Calculated properties

AlB<sub>3</sub>P<sub>4</sub> (No. 8) was studied in PBEsol, where its conventional cell volume equals 218.1 Å³ and its number of formula units Z equals 2.
MoNi<sub>4</sub>V (No. 59) was studied in PET-OMat-S (machine-learned potential), where its volume of the unit cell (Z = 2) equals 142.1 Å³.
AlAsIn<sub>2</sub>Sb<sub>4</sub> (No. 6) was studied in PET-MAD-S 1.6 (machine-learned potential), where its conventional cell volume equals 264.9 Å³, its number of atoms in the cell equals 8 and its volume per atom equals 33.11 Å³.
Within PBEsol, C<sub>2</sub>GeInSc<sub>4</sub> (No. 187) is found to have a volume of the unit cell of 137.1 Å³ and a number of atoms in the cell of 8.
HfCdZn (P4/nmm) was studied in vdW-DF-cx, where its volume of the unit cell (6 atoms) equals 110.5 Å³.
γ-CuTi-type AgTi was studied in PET-OMAD-S (machine-learned potential), where its volume of the conventional unit cell (4 atoms) equals 66.05 Å³.
KLiWO<sub>4</sub> (lithium potassium tungstate) (No. 9) was studied in r²SCAN, where its unit cell volume equals 469.8 Å³ and its number of formula units Z equals 4.
Cd<sub>4</sub>MgS<sub>5</sub> (No. 119) was studied in LDA, where its cell volume V equals 480.0 Å³ and its number of formula units Z equals 2.
CLu<sub>3</sub> (No. 164) was studied in r²SCAN+D4, where its cell volume equals 182.2 Å³ and its number of atoms in the cell equals 8.
Cu<sub>4</sub>Ga<sub>3</sub>Sc<sub>2</sub> (No. 64) was studied in r²SCAN, where its unit cell volume equals 545.8 Å³ and its number of atoms in the cell equals 36.
Within PBEsol, W3VCN (Imm2) is found to have a unit cell volume (12 atoms) of 139.3 Å³.
Within PET-OMat-S (machine-learned potential), NiZnO2 (Cm) (remark: not the ground state) is found to have a unit cell volume of 98.03 Å³ and a number of atoms in the cell of 8.
trigonal tellurium (No. 152) was studied in vdW-DF3-opt2, where its unit cell volume (3 atoms) equals 99.42 Å³ and its volume per atom equals 33.14 Å³.
MgSn (No. 166) was studied in r²SCAN, where its cell volume V (hexagonal axes) equals 143.9 Å³ and its number of atoms in the cell equals 6.
Within revPBE+D3, AlC<sub>3</sub>Nb<sub>4</sub> MAX phase is found to have a unit cell volume of 199.7 Å³ and a number of formula units Z of 2.
Within r²SCAN, CdO<sub>3</sub>Pb (No. 167) is found to have a volume of the unit cell (hexagonal axes, Z = 6) of 437.6 Å³.